compound; space group; system; theory; remark; result
Li2Pt(IO3)6; P3, trigonal; O vacancy, site 3d at 0.22 0.12 0.22; r2SCAN with HSE06 band edges; further charges may be stable; "transition level above valence band (+2/+1) 1.40 eV; transition level below conduction band (+2/+1) 2.14 eV; transition level above valence band (+1/0) 1.42 eV; transition level below conduction band (+1/0) 2.11 eV"
monoclinic AlNbO4; C2/m; Mg on Al's site; r2SCAN with HSE06 band edges; further charges may be stable; "transition level above valence band (0/-1) 1.44 eV; transition level below conduction band (0/-1) 3.23 eV"
BaLa2ZnO5; I4/mcm; Li on Zn's site; HSE06; -; "transition level above valence band (+1/-1) 0.71 eV; transition level below conduction band (+1/-1) 3.94 eV"
Rb2TbYO4; P-3m1, trigonal; Y vacancy; r2SCAN with HSE06 band edges; 4f levels left out; "transition level above valence band (-2/-3) 2.46 eV; transition level below conduction band (-2/-3) 2.85 eV"
α-Al2O3; R-3c; C on Al's site next to Hf on Al's site; PBE0; "C_Al–Hf_Al(-3) has rearranged away from the named sites; the host may rearrange around C_Al–Hf_Al(-3); C_Al–Hf_Al(-4) can rearrange into a lower defect; C_Al–Hf_Al(-4) has rearranged away from the named sites; the host may rearrange around C_Al–Hf_Al(-4); C_Al–Hf_Al(-4) may not be converged"; transition level above valence band (-3/-4) 6.77 eV
α-strontium phosphate; -; substitutional Y impurity at the Sr site, site 3a at 0 0 0; r2SCAN with HSE06 band edges; -; "transition level above valence band (+1/-1) 6.14 eV; transition level below conduction band (+1/-1) 1.30 eV; transition level above valence band (-1/-3) 6.55 eV; transition level below conduction band (-1/-3) 0.89 eV"
Cu2Ga2SeS3; C2, monoclinic; Ga antisite on the Cu site; r2SCAN with HSE06 band edges; further charges may be stable; "transition level above valence band (+2/0) 1.30 eV; transition level below conduction band (+2/0) 0.63 eV"
GeNb2Te4; P21/c; Br on Te's site, site 4e at 0.37 0.74 0.12; r2SCAN+rVV10 with HSE06 band edges; -; "transition level above valence band (+1/0) 0.13 eV; transition level below conduction band (+1/0) 0.11 eV"
Li8PbO6 (octalithium plumbate); R-3, rhombohedral; substitutional Sb impurity at the Pb site; DD-RSH-CAM; further charges may be stable; "transition level above valence band (+1/-1) 4.82 eV; transition level below conduction band (+1/-1) 1.03 eV"
tetragonal lanthanum niobate; -; substitutional Cl impurity at the O site; r2SCAN with HSE06 band edges; further charges may be stable; transition level above valence band (+1/0) 4.10 eV
CdI2-type nickel dioxide; -; substitutional vanadium impurity at the Ni site; r2SCAN+rVV10 with HSE06 band edges; further charges may be stable; "transition level above valence band (+1/0) 1.63 eV; transition level below conduction band (+1/0) 0.85 eV"
K3BAs2; C2/c; Se on As's site; HSE06; further charges may be stable; "transition level above valence band (+1/0) 1.49 eV; transition level below conduction band (+1/0) 0.62 eV; transition level above valence band (0/-1) 2.10 eV; transition level below conduction band (0/-1) 0.00 eV"